Simulation summary

## KScPuCl6 (P-31c)
r2SCAN+rVV10 shifted to the HSE06 gap results
refractive index at long wavelengths: 2.20
electronic permittivity: 4.85
birefringence at long wavelengths: 0.653
birefringence at 589 nm: 1.705
onset of direct absorption at 1 per μm: 1.12 eV
calculated onset above band gap: 0.03 eV